r²SCAN+rVV10 predicts that Rb2VS3 (Cmcm) has a first-neighbor distance r(V–S) of 2.16 Å and a first-neighbor distance r(Rb–S) of 3.29 Å. r²SCAN predicts that Y5AuSn3 (P63/mcm) has a first-neighbor distance r(Y–Au) of 2.94 Å and a first-neighbor distance r(Y–Sn) of 3.15 Å. r²SCAN gives Cu2HfS3 (P2_1/m) a first-neighbor distance r(Cu–S) of 2.24 Å and a first-neighbor distance r(Hf–S) of 2.52 Å. r²SCAN gives PrEuCuS3 (Pnma) a first-neighbor distance r(Cu–S) of 2.31 Å, a first-neighbor distance r(Pr–S) of 2.88 Å and a first-neighbor distance r(Eu–S) of 2.98 Å.